Computed values

According to r²SCAN+rVV10, the 121Sb Mössbauer spectrum of Sn₂RbCsSb₂ [No. 156] has a mean IS (vs. InSb) of -0.29 mm/s.
According to r²SCAN+rVV10, the 121Sb Mössbauer spectrum of AuBa₈Sb₅ [No. 82] has a mean IS (vs. InSb) of 1.11 mm/s.